KLa3Sc2Ru4As4O5 [P4/mmm] by r2SCAN -> volume of the unit cell (19 atoms) 322.1 Å³, volume per atom 16.95 Å³
Cd2Be3S3Se2 [R3m] by PET-MAD-S 1.6 (machine-learned potential) -> volume of the unit cell (hexagonal axes) 585.4 Å³, number of formula units Z 3
Sc3BSn [Pm-3m] by LDA -> volume of the unit cell (5 atoms) 94.18 Å³, volume per atom 18.84 Å³
Sr2Ca4TeSe4S [C2] by PET-MAD-S 1.6 (machine-learned potential) -> volume of the unit cell (Z = 2) 676.3 Å³
mazorite (Ba3(PO4)2) by r2SCAN -> volume of the unit cell (hexagonal axes, Z = 3) 573.7 Å³
IrGe [Pnma] by PBEsol -> volume of the unit cell 123.4 Å³, number of atoms in the cell 8
TiMo [Cmmm] by PET-OMAD-S (machine-learned potential) -> volume of the unit cell (Z = 2) 61.48 Å³
BaCo2F6 [P-31m] by PBEsol -> volume of the unit cell 137.4 Å³, number of atoms in the cell 9
TiSiGe [C2/m] by PBEsol -> volume of the unit cell (24 atoms) 355.3 Å³
Nb4TeSe [Imma] by optB88-vdW -> volume of the unit cell 517.7 Å³, number of atoms in the cell 24
Co2V2Se3S3 [Pm] by r2SCAN -> volume of the unit cell 163.3 Å³, number of atoms in the cell 10, volume per atom 16.33 Å³
Hf4AgCu [P4/mmm] by HSE06 -> volume of the unit cell (Z = 1) 119.5 Å³
Ta2TcOs [Fm-3m] by r2SCAN -> volume of the unit cell (Z = 4) 254.4 Å³
AuSn [I4/mmm] by OFR2 -> volume of the unit cell 90.06 Å³, number of atoms in the cell 4
LaSc2Mg3 [P4/mmm] by LDA -> volume of the unit cell (Z = 1) 146.9 Å³
Zr5Co4Ni [P4/mmm] by r2SCAN -> volume of the unit cell (10 atoms) 164.9 Å³, volume per atom 16.49 Å³